Calculated properties

Q: What does r²SCAN give for Ni3Mo2O8(TeO3) (space group C2/m)?
A: The minimum optical phonon frequency at q = 0 is 80 cm⁻¹.